First-principles data

Q: What does r2SCAN give for Ba₂PdPt₂ (Immm, no. 71)?
A: The main component Vzz of the EFG tensor at Ba is -10.4 ×10²¹ V/m², the ηQ(Ba) is 0.76, the magnitude of CQ(Ba) is 59.4 MHz, the highest nuclear quadrupole resonance frequency of barium is 32.5 MHz, the main component Vzz of the EFG tensor at Pd is 9.74 ×10²¹ V/m² and the ηQ(Pd) is 0.90.

Task: estimate the r2SCAN shifted to the HSE06 gap + spin-orbit coupling result for Cs₂Pb₂Cl₅F (Amm2, no. 38).
Answer: static refractive index n(0) 1.95, ε_inf 3.79, real part of the complex refractive index at 589 nm 2.11, optical anisotropy Δn in the long-wavelength limit 0.174, double refraction for 589 nm light 0.287 and threshold energy for direct absorption of 1 per micrometer 2.24 eV

Task: estimate the r2SCAN result for Zn(NO3)2 (R-3) (remark: without LO-TO splitting).
Answer: top zone-centre optical mode 1473 cm⁻¹

Q: What does r2SCAN give for Cr₄RuPt (F4̄3m, no. 216)?
A: The shear modulus μ is 136 GPa, the modulus of elasticity is 352 GPa, the Poisson's ratio ν is 0.29, the crystallographic density Dx is 11.4 g/cc, the bulk modulus under hydrostatic loading is 282 GPa and the universal elastic anisotropy (AU) is 0.08.

Q: What does HSE06 give for Ba₄AuZn (P4/mmm, no. 123)?
A: The lowest q = 0 optical phonon frequency ν_opt (minus sign if imaginary) is 20.71 cm⁻¹.

Q: What does r2SCAN+rVV10 with HSE06 band edges give for a La_Ca center in SrCa₂P₂ (P3̄m1, no. 164) (Δμ at the growth limit of lowest defect ΔHf) (remark: further charges may be stable)?
A: The E_form at the VBM (q = +1) is -1.08 eV.

Task: estimate the r2SCAN result for BaScZn₁₀ (Pmmm, no. 47).
Answer: density of states at the Fermi level 0.33 per eV per atom

Q: What does HSE06 + spin-orbit coupling give for electrons in CsAu2F7 (C2/c)?
A: The (S²σ/τ)_max at T = 300 K is 15 ×10¹⁰ W/(m K² s), the (S²σ/τ)_max at T = 600 K is 14 ×10¹⁰ W/(m K² s) and the (S²σ/τ)_max at T = 900 K is 12 ×10¹⁰ W/(m K² s).

Q: What does r2SCAN give for Sn₄O(PO₄)₂ (P1̄, no. 2)?
A: The average volume per atom is 18.0 Å³ per atom.

Task: estimate the r2SCAN + spin-orbit coupling result for p-type transport in Cd₃ZnO₄ (Cmmm, no. 65) (remark: The undoped crystal's own electrons and holes change the coefficient by 10 μV/K or more up to 10¹⁹ per cm³ at 300 K, up to 10²⁰ at 600 K and up to 10²⁰ at 900 K, and the second set's often at heavier doping and lower temperature too. Those values, of which some even have their sign reversed, hang on the gap, and on giving electrons and holes the same relaxation time. r2SCAN usually makes a gap too narrow. HSE06 gives these bands a gap of 0.92 eV).
Answer: thermopower S with 1e+18 carriers/cm³ at 300 K -30 μV K⁻¹, thermopower S with 1e+19 carriers/cm³ at 300 K 335 μV K⁻¹, thermopower S with 1e+20 carriers/cm³ at 300 K 241 μV K⁻¹ and thermopower S with 1e+21 carriers/cm³ at 300 K 109 μV K⁻¹

Q: What does r2SCAN give for Mo₂SSe₂Te (Pm, no. 6)?
A: The hole eff. mass (directional harmonic avg.) is 1.079 m_0.

Task: estimate the r2SCAN+rVV10 result for a self-trapped hole (STH) in InAlSb₂ (I4̄2d, no. 122) (remark: no self-trapped carrier was found).
Answer: trapping energy E_trap 0.00 eV

Task: estimate the r2SCAN result for a (110) slab of Mn₃Fe (Pmmm, no. 47).
Answer: E_surf 1.77 J m-2

Q: What does r2SCAN+rVV10 give for a (101) slab of Sr₈Bi₄OF₂ (I4/mmm, no. 139) (terminated by Sr over Bi, Sr and F, from the bulk band edges)?
A: The CBM depth below vacuum is 1.63 eV.

Q: What does HISS give for a (001) slab of HfZr₅In₆ (Immm, no. 71) (19.8 Å thick) (remark: doubtful: it includes the strain energy of another functional's geometry)?
A: The E_surf is 1.43 J m-2.

Task: estimate the PBEsol result for MgCdAs₄ (F222, no. 22) (superlattice with 1/1 periodicity).
Answer: heat of formation -0.17 eV atom⁻¹